| Crystal | Space group | Method | Remark | Result |
|---|---|---|---|---|
| BaInP | P6_3/mmc, no. 194 | DFT-r2SCAN | - | cell volume 180.4 Å³; number of formula units Z 2 |
| VO2 | Fd-3m | r2SCAN+U | - | unit-cell volume 543.8 Å³; number of formula units Z 8 |
| La2Pt | Pnma, no. 62 | DFT-r2SCAN | - | conventional cell volume (12 atoms) 347.3 Å³ |
| FeO8RbS2 | C2/m, no. 12 | r2SCAN+U | - | volume of the unit cell 371.8 Å³; number of atoms in the cell 24 |
| GdI4 | C2/m | r2SCAN+rVV10 | - | unit-cell volume 1015 Å³; number of atoms in the cell 20 |
| AgCo3Ni2 | P-6m2, no. 187 | DFT-PBEsol | - | cell volume V (Z = 1) 69.25 Å³; volume per atom 11.54 Å³ |
| tetragonal BaO3Ti | P4mm, no. 99 | DFT-r2SCAN | - | unit cell volume (Z = 1) 64.88 Å³; volume per atom 12.98 Å³ |
| LiMgFeF6 | Cmm2 | r2SCAN+U | - | volume of the conventional unit cell (Z = 4) 391.3 Å³ |
| CPbY3 | Pm-3m, no. 221 | DFT-PBEsol | - | unit cell volume 114.5 Å³; number of formula units Z 1 |
| full-Heusler Fe2TiGe | Fm-3m | DFT-HSE06 | - | unit cell volume 186.6 Å³; number of atoms in the cell 16; volume per atom 11.66 Å³ |
| C10H4S4 | C2221 | r2SCAN+rVV10 | - | cell volume 931.7 Å³; number of formula units Z 4 |
| B6C3La2Pu | R-3m, no. 166 | SOGGA | not the ground state | unit-cell volume (hexagonal axes) 432.4 Å³; number of formula units Z 3 |
| Y4CoTe | R3m | DFT-r2SCAN | - | cell volume (hexagonal axes, 72 atoms) 1950 Å³ |
| Ga3Zr | Pm-3m, no. 221 | LAK | - | cell volume V (4 atoms) 71.45 Å³ |
| As4MgO8 | P-1, no. 2 | MACE-MPA-0 (machine-learned potential) | - | cell volume 197.2 Å³; number of formula units Z 1 |
| BeHg3Se4 | I-42m, no. 121 | r2SCAN+rVV10 | - | unit cell volume (Z = 2) 405.3 Å³ |